First-principles data

Mn₂YLaSi₄ (Pm, #6) | r²SCAN | unit cell volume (Z = 1) 147.8 Å³ | volume per atom 18.47 Å³
Sb₂Sr₂CaCu₂O₈ (I4/mmm, #139) | PBE+D3(BJ) | unit cell volume 423.4 Å³ | number of atoms in the cell 30
MgCdSTe (P3m1, #156) | GGA-PBEsol | unit cell volume 114.2 Å³ | number of atoms in the cell 4
C₁₆H₄Cl₄N₄ (P1̄, #2) | PET-OMAD-S+D3(BJ) (machine-learned potential) | unit cell volume (Z = 1) 343.3 Å³ | volume per atom 12.26 Å³
BiSbSe₂Te (C2/m, #12) | PBE+D3(BJ) | unit cell volume 579.2 Å³ | number of formula units Z 4
NiCo₃MgSc (R3m, #160) | r²SCAN | unit cell volume (hexagonal axes) 240.5 Å³ | number of formula units Z 3 | volume per atom 13.36 Å³
Ta₂RbAsS₂ (P6₃/mmc, #194) | r2SCAN+rVV10 | unit cell volume (12 atoms) 234.5 Å³
CdAu₂GeSe₃Te (Cm, #8) | r²SCAN | unit cell volume 435.3 Å³ | number of formula units Z 2 | volume per atom 27.21 Å³
ThCr2Si2-type BaPd2As2 (I4/mmm) | GGA-PBEsol | unit cell volume 208.5 Å³ | number of formula units Z 2
SnSb (R3m, #160) | r2SCAN+rVV10 | unit cell volume (hexagonal axes, Z = 15) 861.0 Å³
Zr₂₄CaNa₉N₃₆ (P2/m, #10) | r²SCAN | unit cell volume (70 atoms) 934.5 Å³
filled skutterudite Os₄CeP₁₂ | LAK | unit cell volume (Z = 2) 535.8 Å³
Hg₂AsBr (P3m1, #156) | optB88-vdW | unit cell volume 134.9 Å³ | number of atoms in the cell 4
NiTeO₄ (Pnc2, #30) | r2SCAN+U | unit cell volume (Z = 2) 130.0 Å³
(C3H3N3)2(I2) (P-1) | r2SCAN+D4 | unit cell volume (Z = 1) 298.0 Å³
Ru₂YP₂ (I4/mmm, #139) | LDA | unit cell volume 149.6 Å³ | number of atoms in the cell 10